Within r²SCAN+rVV10 with HSE06 band edges, a F substitutional on S in CdS in P6$_{3}$mc (site 2b at 1/3 2/3 0.44, in the growth that favours it most) (remark: further charges may be stable) is found to have a ΔH$_{f}$ (E$_{F}$ = E$_{VBM}$ + E$_{g}$/2) of 0.51 eV.
Within r2SCAN, NiPt$_{4}$Cu in P4/mmm is found to have a volume-normalized absorption cross section of a small nanosphere in water (400–700 nm) of 14 μm²/μm³ and a volume-normalized absorption cross section of a small nanosphere in water (700–1350 nm) of 2.7 μm²/μm³.
In$_{2}$GaAlAs$_{4}$ in P$\bar{4}$m2 was studied in r2SCAN (remark: without LO-TO splitting), where its highest optical phonon frequency at Γ equals 359 cm-1.
BaPbHgO$_{2}$Cl$_{2}$ in Cm (on the lattice of BaPbHgO2Br2) was studied in GW (G0W0 from r²SCAN), where its theoretical VBM–CBM gap equals 4.30 eV.
Within r2SCAN, LaNi2PtB in Imma is found to have a real part of the dielectric function at 633 nm of -1.7 and an absorptive part ε$_{2}$ of the complex permittivity for 633 nm light of 21.
Within r²SCAN + spin-orbit coupling, hole carriers in MgGa$_{4}$O$_{7}$ in C2/c is found to have a (PF/τ)_max (300 K) of 5.8 ×10¹⁰ W/(m K² s), a (PF/τ)_max (600 K) of 7.8 ×10¹⁰ W/(m K² s) and a (PF/τ)_max (900 K) of 8.8 ×10¹⁰ W/(m K² s).
AgGe2P3 in Cc was studied in optPBE-vdW, where its average volume per atom equals 21.9 Å^3/atom.
Within r2SCAN, K$_{2}$VO$_{2}$(PO$_{4}$) in P2$_{1}$/c is found to have an average net Bader charge per K atom of 0.89 e, an average net Bader charge per V atom of 2.25 e, an average net Bader charge per P atom of 3.86 e and an average net Bader charge per O atom of -1.32 e.
Within N12-SX, CsC$_{2}$O$_{2}$ in C2/m (+2.4% uniaxial strain along [010]) is found to have a theoretical VBM–CBM gap of 4.29 eV.
ScHfPt in Pnma was studied in r2SCAN, where its CIELAB lightness L* equals 73, its a* (CIELAB colour) equals 0.00, its b* coordinate in CIELAB colour space equals 6 and its CIELAB chroma C* equals 6.
Within PBEsol, the (001) surface of YFeF6 in Fm-3m (4.1 Å film) is found to have a CBM depth below vacuum of 5.58 eV.
Within r²SCAN+rVV10, K4ICl3 in Cmmm is found to have a formation energy relative to the convex hull of 26 meV per atom, an E$_{coh}$ of 3.25 eV per atom, a crystal density of 2.42 g/cm³ and a DFT+SOC formation energy of -2.110 eV per atom.
Within r2SCAN, Tl$_{2}$CuCrS$_{4}$ in Fddd is found to have a minimum chromium–sulfur bond distance d$_{min}$ of 2.14 Å, a minimum copper–sulfur bond distance d$_{min}$ of 2.29 Å and a minimum thallium–sulfur bond distance d$_{min}$ of 3.19 Å.
BaMnSb$_{2}$(105) in I4/mmm (top layer a half-occupied layer of Sb, then Mn) was studied in r²SCAN+rVV10, where its E$_{surf}$ equals 0.66 J m⁻².
A Zn substitutional on Ga in YPt$_{6}$Ga in P4/mmm (1 in 4) was studied in HSE06 (remark: doubtful: it includes the strain energy of another functional's geometry), where its ΔE$_{sub}$ equals 0.56 eV.
Cs2PaIBr5 in I4mm was studied in r²SCAN+rVV10, where its I NQCC (absolute value) equals 118 MHz and its frequency of the uppermost I NQR line equals 35.4 MHz.
Cu$_{2}$CdIn$_{2}$Se$_{5}$ in C222$_{1}$ was studied in HSE06, where its theoretical minimum vertical gap between the valence and conduction bands equals 0.82 eV and its bandgap calculated with spin–orbit coupling (SOC) equals 0.74 eV.
CaCu$_{4}$Ga$_{8}$ in I4/mmm was studied in r2SCAN, where its interband contribution to ε$_{2}$ at 0.5 eV equals 104, its interband contribution to ε$_{2}$ at 0.75 eV equals 72, its interband contribution to ε$_{2}$ at 1 eV equals 62, its interband contribution to ε$_{2}$ at 1.25 eV equals 63, its interband contribution to ε$_{2}$ at 1.5 eV equals 58 and its interband contribution to ε$_{2}$ at 2 eV equals 32.
Mn$_{3}$Ir in P6$_{3}$/mmc was studied in r2SCAN, where its avg. Bader vol. (Mn) equals 11.7 Å^3 and its avg. Bader vol. (Ir) equals 21.3 Å^3.
Within r2SCAN, SrAu$_{2}$O$_{4}$ in I4$_{1}$/a is found to have a m$_{e}$* in the ab plane of 2.3 m0 and an electron effective mass along c of 5.4 m0.
HfCoRu$_{2}$B in P4/mmm was studied in r2SCAN, where its bulk modulus K equals 232 GPa.
Within r2SCAN, BaMg$_{2}$Ga$_{2}$N$_{4}$ in P4/m is found to have a crystal density of 5.27 g/cm³, an energy above the convex hull of competing phases of -22 meV per atom and an E$_{coh}$ of 4.16 eV per atom.
ordered Hg$_{0.25}$Zn$_{0.75}$S(010) in Pmn2$_{1}$ (top layer Zn$_{2}$S$_{2}$, then S) was studied in r2SCAN, where its outward displacement of the outermost Zn atoms relative to the slab centre equals -0.55 Å and its outward displacement of the outermost S atoms relative to the slab centre equals 0.14 Å.
La4GeP2Se in P2/m was studied in r²SCAN+rVV10, where its stiffness coefficient c$_{11}$ equals 126 GPa, its stiffness coefficient c$_{12}$ equals 39.0 GPa, its stiffness coefficient c$_{13}$ equals 50.0 GPa, its stiffness coefficient c$_{22}$ equals 120 GPa, its stiffness coefficient c$_{23}$ equals 53.9 GPa and its stiffness coefficient c$_{33}$ equals 112 GPa.
Within r²SCAN with HSE06 band edges, interstitial Y in LuY$_{3}$O$_{6}$ in C2 (in the growth that favours it most) (remark: further charges may be stable) is found to have a ΔH$_{f}$ (E$_{F}$ = E$_{VBM}$ + E$_{g}$/2) of 0.21 eV.
hcp Pr in P6$_{3}$/mmc was studied in r2SCAN, where its shortest Pr–Pr bond length equals 3.74 Å.
the InSb/In$_{x}$Ga$_{1-x}$Sb (x = 0.8125) heterojunction, (001) orientation, at the in-plane lattice constant of InSb was studied in HSE06 + spin-orbit coupling (remark: a layer has next to no gap), where its conduction band offset E$_{c}$(In$_{0.8125}$Ga$_{0.1875}$Sb) − E$_{c}$(InSb) equals -0.058 eV, its valence band offset E$_{v}$(InSb) − E$_{v}$(In$_{0.8125}$Ga$_{0.1875}$Sb) equals -0.053 eV, its theoretical energy gap of InSb equals 0.077 eV and its theoretical energy gap of In$_{0.8125}$Ga$_{0.1875}$Sb equals -0.034 eV.
Within HSE06, HgBr2 in P-3m1 is found to have a theoretical monolayer bandgap E$_{g}$ of 3.21 eV.
YbPdAs in P$\bar{6}$2m was studied in r2SCAN, where its local magnetic moment on Yb equals 0.36 Bohr magnetons.
Within r2SCAN, Pd$_{2}$Au$_{2}$In$_{3}$ in Cmmm is found to have a 5p-projected electron count per In site in the occupied bands of 2.2 and an indium 5p band centre (filled states only, Fermi level at zero) of -4.08 eV.
Within r²SCAN + spin-orbit coupling, electron carriers in GeO$_{2}$ in Ama2 is found to have a thermoelectric power at 600 K and a carrier density of 1e+18 cm⁻³ of -492 μV K⁻¹, a thermoelectric power at 600 K and a carrier density of 1e+19 cm⁻³ of -297 μV K⁻¹ and a thermoelectric power at 600 K and a carrier density of 1e+20 cm⁻³ of -123 μV K⁻¹.
Mn2RhSe4 in Cm was studied in r2SCAN, where its Mn-projected ⟨ω$_{ph}$⟩ equals 151 cm-1, its Rh-projected ⟨ω$_{ph}$⟩ equals 164 cm-1 and its Se-projected ⟨ω$_{ph}$⟩ equals 143 cm-1.